Simulation summary

Within r²SCAN+D3(BJ), the neutral point defect P(i) in ordered AlP0.125As0.875 [R3, no. 146] (64-atom cell, from the pure elements) (remark: doubtful: it includes the strain energy of another functional's geometry) is found to have a ΔEf of 2.24 eV.
The neutral point defect V(Ge) (site 1 of 2) in GeNO2 [Pm, no. 6] (32-atom cell, from the pure elements) was studied in r²SCAN+D3(BJ) (remark: doubtful: the cell isn't fully relaxed), where its ΔEf equals 11.50 eV.
The neutral point defect Pd(Zr) (5-fold site) in HfZr2Pd4As4 [P1, no. 1] (33-atom cell, from the pure elements) was studied in hybrid DFT (HSE06) (remark: doubtful: it includes the strain energy of another functional's geometry), where its ΔEf equals 2.95 eV.
Within DFT (PBEsol), the neutral point defect Hf(i) in Hf4GaAsN2 [P-6m2, no. 187] (32-atom cell, from the pure elements) is found to have a ΔEf of 1.87 eV.
Within r²SCAN+rVV10, a neutral Mn vacancy in Nb2Mn3Ir [P63/mmc] (36-atom cell, from the pure elements) (remark: doubtful: it includes the strain energy of another functional's geometry) is found to have a ΔEf of -0.15 eV.
A neutral N vacancy in Ta3Zn3N [Fd-3m] (N-rich) was studied in DFT (r2SCAN), where its ΔEf equals 3.14 eV.
Within r²SCAN+rVV10, the neutral point defect V(Te) in Sn5Te7 [P-3m1, no. 164] (site 2d at 1/3 2/3 0.65, Te-rich) is found to have a ΔEf of 1.07 eV.
Within r²SCAN-L, the neutral point defect O(i) in ZrPd6Zn [P4/mmm, no. 123] (32-atom cell, from the pure elements) (remark: doubtful: it includes the strain energy of another functional's geometry) is found to have a ΔEf of -0.80 eV.
Within DFT (r2SCAN), a neutral Cu vacancy (site 3 of 3) in TiCu3O4 [P2/m] (32-atom cell, from the pure elements) is found to have a ΔEf of 1.03 eV.
The neutral point defect V(Ru) in Ti4RuRh3 [P4/mmm, no. 123] (Ru-rich) was studied in DFT (r2SCAN), where its ΔEf equals 2.05 eV.
Within DFT (r2SCAN), a neutral Ge vacancy (site 9 of 10) in SnGe10Si [P3m1] (48-atom cell, from the pure elements) (remark: doubtful) is found to have a ΔEf of 2.33 eV.
The neutral point defect V(Te) in CsBiTe2 [R-3m, no. 166] (Te-rich) was studied in r²SCAN+rVV10, where its ΔEf equals 2.41 eV.